First-principles data

Q: What does DFT-r2SCAN give for Ti<sub>5</sub>C<sub>4</sub>O (space group R-3m)?
A: The shear modulus of elasticity is 170 GPa, the elastic modulus (E) is 416 GPa, the Poisson's ratio (μ) is 0.22, the density ρ is 4.99 g/cm³, the bulk modulus (K) is 248 GPa and the A<sub>U</sub> is 0.04.